First-principles data

intermetallic CoAl7 [P2/m, #10]; PBEsol+DMFT; γ 10.728 mJ/(mol K²)
thallium nickel oxide (TlNiO3) [Pnma, #62], (001) facet, 5.2 Å thick film; PBEsol+DMFT; γ 59.20 mJ/(mol K²)
Hf2PdN [R-3m]; PBEsol+DMFT; γ 5.880 mJ/(mol K²)
hafnium zirconium titanium nitride (Hf3ZrTi2N6) [P-6m2, #187]; PBEsol+DMFT; γ 7.36 mJ/(mol K²)
MoMnCo6 [Amm2]; PBEsol+DMFT; γ 79.688 mJ/(mol K²)
vanadium manganese arsenide (VMn2As) [Fm-3m, #225], (110) facet, 4.0 Å thick film; PBEsol+DMFT; γ 43.72 mJ/(mol K²)
intermetallic Pd4Ni5 [I4/mmm, #139]; PBEsol+DMFT; γ 183.42 mJ/(mol K²)
intermetallic RuCd6 [Fm-3m, #225]; PBEsol+DMFT; γ 9.177 mJ/(mol K²)
lanthanum cobalt nickel arsenide (LaCoNiAs2) [I-4m2, #119], -3% strain along [001], no Poisson relaxation; PBEsol+DMFT; γ 14.645 mJ/(mol K²)
NdRh2B2C [I4/mmm, #139]; PBEsol+DMFT; γ 4.272 mJ/(mol K²)
intermetallic Nb2Pt3 [I4/mmm, #139], fixed Hf2Pt3 cell; PBEsol+DMFT; γ 15.175 mJ/(mol K²)
intermetallic Mg3RhAg2, (101)-oriented film, thickness t ≈ 9 Å (ordered-cell indices), Cd substitution at the outermost Ag sites; PBEsol+DMFT; γ 5.094 mJ/(mol K²)